When Si2ON2 in Cmc21 (temperature: 300, grain: 20) is calculated with Boltzmann equation in PET-MAD, on a structure that the potential relaxed and DFT didn't, the off-diagonal share of the lattice thermal conductivity at room temperature in an MLIP-based BTE calculation is 0.31 %, the relative contribution of four-phonon processes to the scattering of heat-carrying modes at room temperature, from the Boltzmann transport equation with a machine-learned potential is 8.0 %, the phonon MFP at 50% of cumulative κ_L at room temperature from the Boltzmann transport equation with an MLIP is 175.4 nm, the aa component of the lattice thermal conductivity tensor at room temperature (phonon Boltzmann equation, ML interatomic potential) is 69.77 W/mK, the lattice thermal conductivity κ_b at room temperature from BTE calculations with an ML potential is 81.42 W/mK and the lattice thermal conductivity along the c axis at room temperature (BTE, MLIP) is 82.84 W/mK.

When orthorhombic PtSbAs in #29 (temperature: 300) is calculated with Boltzmann equation in PET-MAD, on a structure that the potential relaxed and DFT didn't, the off-diagonal share of the lattice thermal conductivity at room temperature in an MLIP-based BTE calculation is 0.39 %, the relative contribution of four-phonon processes to the scattering of heat-carrying modes at room temperature, from the Boltzmann transport equation with a machine-learned potential is 2.9 %, the phonon MFP at 50% of cumulative κ_L at room temperature from the Boltzmann transport equation with an MLIP is 104.5 nm, the aa component of the lattice thermal conductivity tensor at room temperature (phonon Boltzmann equation, ML interatomic potential) is 15.74 W/mK, the lattice thermal conductivity κ_b at room temperature from BTE calculations with an ML potential is 15.35 W/mK and the lattice thermal conductivity along the c axis at room temperature (BTE, MLIP) is 15.79 W/mK.

We ran Boltzmann equation in PET-MAD, on a structure that the potential relaxed and DFT didn't on cubic Rb6MgCl8 in #225 (temperature: 300) and found that its off-diagonal share of the lattice thermal conductivity at room temperature in an MLIP-based BTE calculation is 16.61 %, its relative contribution of four-phonon processes to the scattering of heat-carrying modes at room temperature, from the Boltzmann transport equation with a machine-learned potential is 15.1 %, its phonon MFP at 50% of cumulative κ_L at room temperature from the Boltzmann transport equation with an MLIP is 15.2 nm, its aa component of the lattice thermal conductivity tensor at room temperature (phonon Boltzmann equation, ML interatomic potential) is 1.03 W/mK, its lattice thermal conductivity κ_b at room temperature from BTE calculations with an ML potential is 1.03 W/mK and its lattice thermal conductivity along the c axis at room temperature (BTE, MLIP) is 1.03 W/mK.

When MgGa2O4 in Fd-3m (temperature: 300) is calculated with Boltzmann equation in PET-MAD, on a structure that the potential relaxed and DFT didn't, the off-diagonal share of the lattice thermal conductivity at room temperature in an MLIP-based BTE calculation is 4.47 %, the relative contribution of four-phonon processes to the scattering of heat-carrying modes at room temperature, from the Boltzmann transport equation with a machine-learned potential is 3.0 %, the phonon MFP at 50% of cumulative κ_L at room temperature from the Boltzmann transport equation with an MLIP is 104.1 nm, the aa component of the lattice thermal conductivity tensor at room temperature (phonon Boltzmann equation, ML interatomic potential) is 20.77 W/mK, the lattice thermal conductivity κ_b at room temperature from BTE calculations with an ML potential is 20.77 W/mK and the lattice thermal conductivity along the c axis at room temperature (BTE, MLIP) is 20.77 W/mK. Experiment gives it a thermal conductivity of 16.26 W/(m K) (spinel, single crystal, 298 K).

We ran Boltzmann equation in PET-MAD, on a structure that the potential relaxed and DFT didn't on LiNbO2 in P63/mmc (temperature: 300) and found that its off-diagonal share of the lattice thermal conductivity at room temperature in an MLIP-based BTE calculation is 1.30 %, its relative contribution of four-phonon processes to the scattering of heat-carrying modes at room temperature, from the Boltzmann transport equation with a machine-learned potential is 13.0 %, its phonon MFP at 50% of cumulative κ_L at room temperature from the Boltzmann transport equation with an MLIP is 16.9 nm, its aa component of the lattice thermal conductivity tensor at room temperature (phonon Boltzmann equation, ML interatomic potential) is 17.98 W/mK, its lattice thermal conductivity κ_b at room temperature from BTE calculations with an ML potential is 17.98 W/mK and its lattice thermal conductivity along the c axis at room temperature (BTE, MLIP) is 4.83 W/mK.

When orthorhombic AgGaTeS in #33 (temperature: 300) is calculated with Boltzmann equation in PET-MAD, on a structure that the potential relaxed and DFT didn't, the off-diagonal share of the lattice thermal conductivity at room temperature in an MLIP-based BTE calculation is 11.45 %, the relative contribution of four-phonon processes to the scattering of heat-carrying modes at room temperature, from the Boltzmann transport equation with a machine-learned potential is 18.5 %, the phonon MFP at 50% of cumulative κ_L at room temperature from the Boltzmann transport equation with an MLIP is 35.0 nm, the aa component of the lattice thermal conductivity tensor at room temperature (phonon Boltzmann equation, ML interatomic potential) is 1.00 W/mK, the lattice thermal conductivity κ_b at room temperature from BTE calculations with an ML potential is 0.75 W/mK and the lattice thermal conductivity along the c axis at room temperature (BTE, MLIP) is 0.73 W/mK.

We ran Boltzmann equation in PET-MAD, on a structure that the potential relaxed and DFT didn't on trigonal CuScSe2 in #156 (temperature: 300) and found that its off-diagonal share of the lattice thermal conductivity at room temperature in an MLIP-based BTE calculation is 4.00 %, its relative contribution of four-phonon processes to the scattering of heat-carrying modes at room temperature, from the Boltzmann transport equation with a machine-learned potential is 9.0 %, its phonon MFP at 50% of cumulative κ_L at room temperature from the Boltzmann transport equation with an MLIP is 44.9 nm, its aa component of the lattice thermal conductivity tensor at room temperature (phonon Boltzmann equation, ML interatomic potential) is 4.34 W/mK, its lattice thermal conductivity κ_b at room temperature from BTE calculations with an ML potential is 4.34 W/mK and its lattice thermal conductivity along the c axis at room temperature (BTE, MLIP) is 2.98 W/mK.